DFT results

1. baddeleyite-type hafnium dioxide, magnesium–lanthanum complex (Mg_{Hf}–La_{Hf}): HSE06 (remark: the host may rearrange around La_Hf–Mg_Hf(0)) binding energy for (La_{Hf}–Mg_{Hf})^{0} from La_{Hf}^{0} + Mg_{Hf}^{0} (> 0 is attractive) 1.11 eV
2. monoclinic Rb2Zn2TeO6 (space group #12): r2SCAN conduction-band effective mass 0.40 m₀
3. monoclinic RbTl2ClF2 (space group #11): r2SCAN+rVV10 volume per atom 25.9 Å^3/atom
4. Y2Pd9Sb3 (space group C2/c): r2SCAN mean Bader effective charge Q_B of Y 1.83 e, mean Bader effective charge Q_B of Pd -0.52 e, mean Bader effective charge Q_B of Sb 0.34 e
5. tetragonal AgCuGa2Se4 (space group #82), nitrogen replacing selenium (N_{Se}), in the growth that favours it most: r2SCAN with HSE06 band edges defect formation energy E^f for a mid-gap Fermi level 2.31 eV
6. cubic PtPdSi (space group #216): r2SCAN (remark: without LO-TO splitting) ω_max(Γ) 325 1/cm
7. zincochromite (zinc chromite), on the r2SCAN+U structure: HLE17 theoretical energy gap 2.78 eV
8. 3R-MoSeS (space group R3m): r2SCAN with spin–orbit coupling (remark: The undoped crystal's own electrons and holes change the coefficient by 10 μV/K or more up to 10¹⁸ per cm³ at 900 K, and the second set's often at heavier doping and lower temperature too. Those values hang on the gap, and on giving electrons and holes the same relaxation time. r2SCAN usually makes a gap too narrow. HSE06 gives these bands a gap of 1.34 eV) Seebeck coefficient at zero doping and T = 600 K -116 μV/K, Seebeck coefficient at zero doping and T = 900 K -64 μV/K
9. ScSi2O6 (space group P21/m): r2SCAN formation energy per atom -3.08 eV atom⁻¹
10. tetragonal ordered Mg0.5Zn0.5S (space group #115), neutral zinc-site vacancy (V_{Zn}), Zn-rich: r2SCAN net moment change 0.0 Bohr magnetons
11. Ag2CuSbO4 (space group P1): HSE06 (remark: doubtful: it includes the strain energy of another functional's geometry) formation energy per atom -0.54 eV atom⁻¹
12. ScTiNi4Al2 (space group P4/mmm), W substituting for Ti, 1 in 4: HSE06 ΔE_sub 1.73 eV
13. hexagonal MgNi2Sn (space group #194): r2SCAN resistivity × MFP, worst axis 11.2 ×10⁻¹⁶ Ω m²
14. FeCoNi3 (space group P3m1): LDA near-Fermi-level density of states (DOS, window half-width ≈ 0.4 eV) 1.389 states/eV per atom, spin polarisation of the electronic states near the Fermi level -36.10 %, largest local magnetic moment (spin contribution) 2.150 Bohr magnetons
15. monoclinic In2Cr2TiS6 (space group #12): r2SCAN (remark: has imaginary modes; without LO-TO splitting) ω_max(Γ) 350 1/cm
16. RhIrAs6 (space group C2/m): r2SCAN electric field gradient V_zz at Rh -1.99 ×10²¹ V/m²
17. orthorhombic Rb5CuO2(CO3) (space group #25): r2SCAN with spin–orbit coupling r2SCAN band gap with spin-orbit coupling 1.06 eV
18. monoclinic BaNbO(IO3)5 (space group #9): r2SCAN stiffness coefficient c11 45.9 GPa, stiffness coefficient c12 21.3 GPa, stiffness coefficient c13 21.1 GPa, stiffness coefficient c22 57.9 GPa, stiffness coefficient c23 26.0 GPa, stiffness coefficient c33 52.9 GPa
19. monoclinic silver plumbite (Ag2PbO2) (space group #15): r2SCAN with spin–orbit coupling Seebeck coefficient at zero doping and T = 900 K -342 μV/K
20. monoclinic Dy3ONS2 (space group #12): HSE06 (remark: 4f levels left out) theoretical minimum direct energy gap 3.30 eV
21. Ba2AgAu3Sn4 (space group P-4m2): r2SCAN 5d-projected local density of states at the Fermi level per eV per barium atom 0.43, 4d-projected local density of states at the Fermi level per eV per silver atom 0.076, 5d-projected local density of states at the Fermi level per eV per gold atom 0.11, 5s-projected local density of states at the Fermi level per eV per tin atom 0.064, 5p-projected local density of states at the Fermi level per eV per tin atom 0.54
22. tetragonal PbTh2N2 (space group #139): r2SCAN ρ 9.65 g/cm^3, formation energy with respect to competing phases -24 meV/atom, atomisation energy per atom 6.41 eV atom⁻¹, DOS at the Fermi level 0.32 per eV per atom
23. hexagonal CaCuAs (space group #194), lanthanum replacing calcium (La_{Ca}): r2SCAN with HSE06 band edges unpaired electron count at charge +1 0.00, unpaired electron count at charge 0 1
24. GSO (gadolinium orthosilicate): r2SCAN square root of the per-axis mean-square displacement (MSD) of Gd at 0 K 0.031 Å, square root of the per-axis mean-square displacement (MSD) of Si at 0 K 0.040 Å, square root of the per-axis mean-square displacement (MSD) of O at 0 K 0.058 Å
25. tetragonal Y3CBi (space group #127): r2SCAN electric field gradient V_zz at C 0.05 ×10²¹ V/m², C-site field-gradient asymmetry parameter 0.00, electric field gradient V_zz at Bi 13.8 ×10²¹ V/m², Bi-site field-gradient asymmetry parameter 0.40, magnitude of the Bi quadrupole coupling constant 141 MHz, max. NQR freq. (Bi) 23.1 MHz
26. ScCrAs2 (space group R-3m): SevenNet-l3i5 (machine-learned potential) bulk modulus B_0 68 GPa
27. SiO2 (space group C2/m), (010) surface, ending in O over 2 Si: r2SCAN theoretical surface bandgap E_g 6.53 eV
28. rhombohedral KLiPb2Br6 (space group #146): r2SCAN+rVV10 conduction-band effective mass 0.96 m₀
29. cubic Ca6AlSnO2 (space group #225), +3% biaxial strain in the (001) plane, other dimensions held: r2SCAN near-Fermi-level density of states (DOS, window half-width ≈ 0.2 eV) 0.523 states/eV per atom, E_strain 13.92 meV/atom, direction-averaged in-plane stress σ_ip (positive for tension) 3.189 GPa
30. cubic ordered Hg0.25Cd0.75Se (space group #215): r2SCAN frequency of the lowest Γ-point optical mode (negative values denote imaginary frequencies) 26.38 1/cm
31. orthorhombic Lu2SSe2 (space group #71), -1% uniaxial strain along [001]: AM05 orientationally averaged effective hole mass (harmonic average) 0.329 m₀
32. NaCuZrTeSe2 (space group Cmcm): r2SCAN normalized first moment of the occupied Te 5p projected density of states about E_F -3.36 eV, Se 4p electron count per atom (filled states) 4.8, normalized first moment of the occupied Se 4p projected density of states about E_F -3.72 eV